Computed values

- Au2CsRb in Amm2: DFT (r2SCAN) average QTAIM atomic volume of Cs 39.7 Å^3, average QTAIM atomic volume of Rb 30.9 Å^3, average QTAIM atomic volume of Au 40.7 Å^3
- Ba2LaIn2Sb4 in C2/m: r²SCAN+rVV10 formation energy per atom -0.94 eV per atom
- Hf2LaNi9 in R-3m: DFT (r2SCAN) Hf NQCC (absolute value) 620 MHz, highest-frequency Hf NQR line 133 MHz
- Rh3PtB4 in C222: r²SCAN+SOC (remark: doubtful: it includes the strain energy of another functional's geometry) formation energy per atom -0.01 eV per atom
- Hg5S4Se in P3m1: r²SCAN+rVV10 density of states at the Fermi energy 0.009 per eV per atom
- CrCu3Se4 in P-43m: MS-B86bl net magnetic moment μ 0.13 μ_B/atom
- Li2Sc2Se6Zr in C2/m: r²SCAN shifted to the HSE06 gap theoretical absorption edge offset above E_g 0.83 eV, energy at which direct absorption first reaches 10 per micrometre 2.56 eV, direct optical absorption coefficient α at λ = 589 nm 0.00 per μm, limiting efficiency of a 0.5-micrometre-thick solar cell based on the direct absorption spectrum 8.3 %
- Ca2Ga4SrZn5 in C2: DFT (r2SCAN) DOS within ~0.4 eV of E_F 0.334 states/eV per atom, modulus of rigidity (Hill average) 36.93 GPa, VRH Young's modulus 91.94 GPa, highest Γ-point phonon frequency of the simulation cell 212.2 cm⁻¹, ΔH_mix relative to SrCa2Zn9 (R-3m) and SrCa2Ga9 (R-3m) -47.04 meV atom⁻¹, VRH Poisson's ratio 0.245
- (110) AgCd2Ce surface in Fm-3m, 5.0 Å thick film: HISS work function 3.41 eV
- magnesium tetrahydroborate in F222: DFT (r2SCAN) average Bader charge of Mg 1.73 e, average Bader charge of B 1.78 e, average Bader charge of H -0.66 e
- Co2GaZn in Fm-3m: HISS lowest optical-branch frequency at the BZ center (negative for an imaginary mode) 231.3 cm⁻¹
- CuO7P2Pd in C2/c: r²SCAN+U (remark: Some of its fitted couplings may be false, so none of these values can be relied on) average spin moment per Cu atom including induced moments 1 μB
- AgCu4Pd7 in C2/m: DFT (r2SCAN) reflectivity for light of wavelength 450 nm 56 %, reflectivity for light of wavelength 550 nm 62 %, reflectivity for light of wavelength 633 nm 65 %, reflectivity for light of wavelength 650 nm 66 %
- Al3Ge2PdY3 in P-62m: DFT (r2SCAN) Y 4d contribution to N(E_F) in states per eV per Y atom 0.54, Pd 4d contribution to N(E_F) in states per eV per Pd atom 0.27, Al 3p contribution to N(E_F) in states per eV per Al atom 0.25, Ge 4s contribution to N(E_F) in states per eV per Ge atom 0.033, Ge 4p contribution to N(E_F) in states per eV per Ge atom 0.15
- C2H18CdN2O12S2 in P-1, at a pressure of 1 GPa: rVV10 electron effective mass 0.81 m_0
- CoGe2NiTi2 in Pmc21: DFT (PBEsol) bulk modulus B_0 179 GPa
- 4H-silicon carbide in P63mc, W-for-Si substitution (W_Si) (site 1 of 2), 1 out of 16: r²SCAN+rVV10 substitution energy 4.75 eV
- CuLuSe2 in P3m1, keeping the CuGaSe2 lattice: rev-vdW-DF2 theoretical minimum vertical band gap 0.579 eV
- Au9In2Sr3 in Immm: DFT (r2SCAN) average Bader charge of Sr 1.47 e, average Bader charge of Au -0.62 e, average Bader charge of In 0.60 e
- MnNNb in P4/nmm, double counting: following, bands: pbesol, kelvin: 600: PBEsol+DMFT at 600 K magnetic-ion contribution to the states at the poorer edge of the DMFT gap (0 if there is no gap or a wide band sets it) 0.00 %
- tricalcium aluminate in I4/mmm, vacancy on the Al sublattice (V_Al): r²SCAN with HSE06 band edges full width at half maximum of the emission band at 300 K for electron capture at charge -2 0.76 eV
- MgO in Fm-3m, C on Mg's site: hybrid DFT (HSE06) ZPL position for electron capture by a center of charge +2 3.47 eV, reorganization energy for electron capture by the q = +2 defect 2.16 eV, emission peak energy for radiative electron capture in charge state +2 1.31 eV, full width at half maximum of the emission band at 300 K for electron capture at charge +2 1.07 eV
- rock-salt indium(III) nitride: DFT (r2SCAN) electron effective mass 0.10 m_0; vs experimental value: InN (wurtzite, P63mc): electron mass 0.07 m_e (at band edge)
- GaO2PS2 in P1: DFT (r2SCAN) main component V_zz of the EFG tensor at Ga -3.70 ×10²¹ V/m², asymmetry parameter η of the Ga EFG tensor 0.69, Ga NQCC (absolute value) 15.3 MHz, highest-frequency Ga NQR line 8.24 MHz, main component V_zz of the EFG tensor at P 1.20 ×10²¹ V/m², asymmetry parameter η of the P EFG tensor 0.96
- wolframite-type ScNbO4 in P2/c, -2% uniaxial strain along [001]: DFT (PBEsol) (remark: without LO-TO splitting) highest Γ-point phonon frequency 809 cm⁻¹
- Cs2F6LiTi in C2/m: r²SCAN+U depth of the other spin channel's band edge below the valence band maximum 4.56 eV, energy of the other spin channel's band edge above the conduction band minimum 0.64 eV
- Ir3TiW4 in P-6m2: a learned potential, on a structure that the potential relaxed and DFT didn't V_MLIP (MLIP-relaxed geometry, not DFT-relaxed) 15.02 Å3/atom, formation energy from a machine-learning potential on its own relaxed structure without DFT relaxation -0.098 eV per atom, ΔE_MLIP vs. competing phases (MLIP-relaxed, not DFT-relaxed) 282 meV atom⁻¹
- FeRh4CuAl2 in P4/mmm: DFT (r2SCAN) reflectivity for light of wavelength 450 nm 54 %, reflectivity for light of wavelength 550 nm 56 %, reflectivity for light of wavelength 633 nm 56 %, reflectivity for light of wavelength 650 nm 56 %
- YPd2Ge2 in I4/mmm, +1% uniaxial strain along [100]: hybrid DFT (HSE06) lowest optical-branch frequency at the BZ center (negative for an imaginary mode) 77.36 cm⁻¹
- Ag6F12Tl in R-3: DFT (r2SCAN) magnetic polarization J 0.12 T
- film of PtTe(0001) on HoRh(110): r²SCAN+rVV10 work of interfacial separation 1.94 J/m², shortest nearest-neighbor distance across the interface 2.59 angstrom, contact potential difference 0.89 eV
- AlIn3Ti4 in P4/mmm: DFT (r2SCAN) C11 202 GPa, C12 47.6 GPa, C13 65.6 GPa, C33 160 GPa, C44 84.0 GPa, C66 40.0 GPa